Calculated properties

compound	space group	method	remark	result
ordered Ga$_{0.5}$Al$_{0.5}$Cl$_3$	P-31m	r2SCAN+rVV10	-	hole self-trapping energy 0.77 eV; single-particle level of the hole polaron measured from the VBM 2.63 eV; hole polaron migration barrier 0.19 eV
Li$_3$VO$_4$ (lithium orthovanadate)	Pmn2$_1$	DFT (r2SCAN)	-	hole self-trapping energy 0.62 eV; single-particle level of the hole polaron measured from the VBM 1.77 eV
ZnBeSe$_2$	I-42d	DFT (r2SCAN)	no self-trapped carrier was found	hole self-trapping energy 0.00 eV